Calculated properties

compound, space group, system, functional, result
CaHfAg2Sn4, P4/mmm, -1.5% uniaxial strain along [110], DFT-PBEsol, mean strain normal to the load axis 0.410 %
RbPF6, P63/mmc, -, DFT-r2SCAN, magnetization M 0.00 Bohr magnetons per atom
Ho-V-Fe-Sn compound HoV4FeSn7, Imm2, -, DFT-PBE, lattice constant a 5.560 angstrom; b lattice parameter 9.741 angstrom; c-axis lattice parameter 9.435 angstrom
CsAuSc2S4 (cesium gold scandium sulfide), P-3m1, -, DFT-r2SCAN, calculated direct band gap 2.30 eV